Computed values

Task: estimate the DFT-r2SCAN result for HgCdS2 [P-4m2, No. 115].
Answer: cell volume 102.8 Å³ and number of formula units Z 1

Task: estimate the DFT (LDA) result for BaRuTe [P-6m2, No. 187].
Answer: cell volume (3 atoms) 81.87 Å³

Q: What does MACE-MPA-0+D3(BJ) (machine-learned potential) give for InAlS3 [R32, No. 155]?
A: The cell volume (hexagonal axes, 30 atoms) is 581.9 Å³.

Q: What does r²SCAN+rVV10 give for CdSnS2 [P4/mmm, No. 123]?
A: The cell volume (4 atoms) is 87.59 Å³.

Q: What does DFT-PBEsol give for Sr2TaNbO7 [Amm2, No. 38]?
A: The cell volume is 611.4 Å³, the number of atoms in the cell is 44 and the volume per atom is 13.90 Å³.

Q: What does BEEF-vdW give for Ti4PAsBi2 [P2/m]?
A: The cell volume is 160.7 Å³ and the number of formula units Z is 1.

Q: What does optPBE-vdW give for C16H6F4N2O2 [P21/c]?
A: The cell volume (60 atoms) is 619.9 Å³.

Task: estimate the optB88-vdW result for NaPb [Pm-3m].
Answer: cell volume 57.87 Å³ and number of formula units Z 1

Q: What does rev-vdW-DF2 give for Sn4PtTe10 [P-3m1, No. 164]?
A: The cell volume is 446.7 Å³ and the number of formula units Z is 1.

Q: What does r²SCANh give for hexagonal Mn5Si3?
A: The cell volume is 208.2 Å³, the number of formula units Z is 2 and the volume per atom is 13.01 Å³.

Task: estimate the SG4 result for CuAg6Bi2 [P-62m, No. 189].
Answer: cell volume (Z = 1) 174.7 Å³

Task: estimate the DFT-r2SCAN result for Mg16Al13 [I-43m, No. 217].
Answer: cell volume (Z = 2) 1139 Å³

Task: estimate the DFT-r2SCAN result for Eu2SnCl6 [P-62m, No. 189].
Answer: cell volume (9 atoms) 222.0 Å³

Task: estimate the DFT-PBEsol result for Si4GeCSn2 [Cm, No. 8].
Answer: cell volume (Z = 2) 331.0 Å³ and volume per atom 20.68 Å³

Task: estimate the RPBE result for Ti2SnO6 [C222, No. 21].
Answer: cell volume 391.6 Å³, number of formula units Z 2 and volume per atom 21.75 Å³

Task: estimate the DFT-r2SCAN result for K8Fe3S8 [C2].
Answer: cell volume (38 atoms) 1049 Å³

Q: What does DFT-PBE give for KScHf2O6 [I-42m, No. 121]?
A: The cell volume is 254.7 Å³ and the number of formula units Z is 2.

Q: What does DFT-PBEsol give for CoCu47Sn16 [Cm, No. 8]?
A: The cell volume (Z = 2) is 1765 Å³.

Task: estimate the rev-vdW-DF2 result for ZrTaNb4W2S16 [Amm2, No. 38].
Answer: cell volume (Z = 2) 929.8 Å³ and volume per atom 19.37 Å³

Task: estimate the DFT (LDA) result for Te [Pm-3m].
Answer: cell volume (1 atom) 30.41 Å³ and volume per atom 30.41 Å³

Q: What does r²SCAN+rVV10 give for CuCrP2Se6 [C2, No. 5]?
A: The cell volume is 443.4 Å³ and the number of formula units Z is 2.

Q: What does SevenNet-0 (machine-learned potential) give for CaInGe [C2/m, No. 12]?
A: The cell volume (12 atoms) is 302.2 Å³ and the volume per atom is 25.18 Å³.

Task: estimate the DFT-PBE result for Sc2GeSiO7 [Cm, No. 8].
Answer: cell volume 270.3 Å³, number of formula units Z 2 and volume per atom 12.29 Å³

Task: estimate the HSE06+D3 result for Cs2AlAsS [C2/m].
Answer: cell volume (Z = 4) 633.4 Å³ and volume per atom 31.67 Å³

Task: estimate the PET-MAD-S 1.6 (machine-learned potential) result for Na2NI [P-6m2].
Answer: cell volume 200.1 Å³ and number of formula units Z 2

Q: What does AM05 give for Sr2BaIn [P4mm, No. 99] (remark: doubtful: it relaxed to a cell whose proportions differ from the given one's by over 8%)?
A: The cell volume is 168.8 Å³ and the number of atoms in the cell is 4.

Task: estimate the r²SCAN+U result for CaCuF4 [Cmc21].
Answer: cell volume 308.4 Å³, number of atoms in the cell 24 and volume per atom 12.85 Å³

Q: What does DFT-HSE06 give for MgAsTe2Br [C2/m, No. 12]?
A: The cell volume (Z = 4) is 616.9 Å³.

Q: What does r²SCAN+rVV10 give for BN2H7 [Pbcn, No. 60]?
A: The cell volume (80 atoms) is 581.6 Å³.

Q: What does DFT-PBEsol give for rock salt TiO?
A: The cell volume is 75.62 Å³ and the number of formula units Z is 4.

Q: What does DFT-r2SCAN give for MgSiN2 [P3m1, No. 156]?
A: The cell volume (Z = 1) is 43.23 Å³.

Task: estimate the DFT-r2SCAN result for Sn6GeSi5 [P3m1, No. 156].
Answer: cell volume 328.6 Å³, number of atoms in the cell 12 and volume per atom 27.38 Å³